DFT results

- HfOS [Pnma]: r2SCAN+rVV10 formation energy from the elements -2.71 eV atom⁻¹
- TaAu8 [I4/mmm]: DFT-r2SCAN electronic density of states at the Fermi level N(EF) 0.39 per eV per atom
- sapphire (Al2O3), C_O-C_O pair: DFT-HSE06 (remark: C_O–C_O(+8) may not be converged; the host may rearrange around C_O–C_O(+8); C_O(+6) may not be converged; a level of C_O–C_O may be missing) binding energy of the complex (p-type limit, EF = Ev, > 0 is attractive) -6.62 eV
- WRe2Fe2CoP3 [Pnma]: DFT-r2SCAN shear modulus G 155 GPa, Young's modulus E 398 GPa
- Sc5Ge2Bi2 [Cmce]: DFT-r2SCAN per-atom electron population of the occupied Sc(3d) states 1.8, occupied Sc 3d band center relative to the Fermi level -2.10 eV, per-atom electron population of the occupied Ge(4s) states 1.4, occupied Ge 4s band center relative to the Fermi level -8.93 eV, per-atom electron population of the occupied Ge(4p) states 3.4, occupied Ge 4p band center relative to the Fermi level -2.76 eV
- Li8SiO6 [P63cm], at 600 K: DFT-r2SCAN frequency at 50% cumulative lattice thermal conductivity 103 cm^-1, frequency at 90% cumulative lattice thermal conductivity 202 cm^-1
- hexagonal FeGe: rev-vdW-DF2 formation energy from the elements -0.12 eV atom⁻¹
- BeSnN2 [I-42d]: DFT-r2SCAN electron Fröhlich coupling constant 0.454, electron polaron binding energy Ep 40 meV, electron polaron mass 0.23 mₑ, hole Fröhlich coupling constant 0.929, binding energy of the hole polaron 82 meV, mean longitudinal optical phonon energy 87 meV
- ordered Sr1.75Ca0.25N [R3m]: DFT-PBEsol bulk modulus K 28 GPa
- hcp Zn [P63/mmc], started as Cmcm: DFT-HSE06 DOS near EF (about ±0.2 eV) 0.159 states/eV per atom, mean Fermi speed 16.17 10⁵ m/s, ΔE vs. HCP 0.00 meV atom⁻¹
- La6ZnAl5 [Cmmm]: DFT-r2SCAN lightness (L*) 81, CIE 1976 a* coordinate 1, CIE b* -9, metric chroma C*ab 9
- Ba(OH)I·4H2O [P-1]: r2SCAN and r2SCAN+rVV10 high-frequency dielectric constant 2.69, ionic contribution to the dielectric constant 5.03, refractive index 1.64, birefringence δ 0.021, electronic zero-frequency reflectivity R(0) 0.059, electronic part of the polarisability (αel) 16.4 Å³ per formula unit
- YCu8Al4 [I4/mmm]: DFT-r2SCAN minimum copper–aluminum bond distance d_min 2.48 angstrom, closest Cu–Cu contact distance 2.50 angstrom, minimum yttrium–copper bond distance d_min 2.99 angstrom
- ordered Hf0.6Ti0.4Se1.8Te0.2 [P3m1], -1.5% uniaxial strain along [11-20]: r2SCAN+D3(BJ) atomic volume 24.2 Å³/atom
- ordered In0.25Al0.75P [P3m1], +4.5% shear strain between [0001] and [1-100]: DFT-PBEsol frequency of the lowest Γ-point optical mode (negative values denote imaginary frequencies) 55.33 cm^-1, relative permittivity εr (electronic contribution, averaged over directions) 8.912, static refractive index n(0) averaged over directions 2.985
- MgAl2O4 [Fd-3m], temperature: 600: Boltzmann equation in PET-OMat, on a structure that the potential relaxed and DFT didn't ratio of coherences' conductivity κC to total lattice thermal conductivity at 600 K (Boltzmann equation, machine-learned force field) 9.74 %, τ_4ph⁻¹/τ_tot⁻¹ for heat-carrying phonons at T = 600 K (machine-learned potential, Boltzmann equation) 6.6 %, phonon mean free path at which the normalized cumulative κL reaches 0.5 (BTE with an MLFF, T = 600 K) 23.4 nm, a-axis lattice thermal conductivity at 600 K (BTE, machine-learned potential) 12.90 W/mK, lattice thermal conductivity along the b axis at 600 K from the Boltzmann transport equation with a machine-learning potential 12.90 W/mK, phonon thermal conductivity along the c axis at 600 K from the BTE with an ML potential 12.90 W/mK